FePbGe (space group P42/mcm)
functional: rSCAN
computed band gap: 0.0 eV